With r²SCAN, we obtain for intermetallic MnFe3Pd12 (P4/mmm) a shear modulus G of 69.1 GPa, an elastic modulus (E) of 184 GPa, a Poisson coefficient of 0.33, a mass per unit volume of 10.7 g cm⁻³, a modulus of hydrostatic compression of 181 GPa and a universal elastic anisotropy (A_U) of 0.78.